DFT results

Experimentally, Sc2O3 (Ia-3) has an electronic permittivity of 3.96 (square of refractive index). According to HSE06, on the structure from r2SCAN, rhombohedral Sc2O3 (scandium oxide) (R-3c) has an electronic permittivity in HSE06 of 4.04.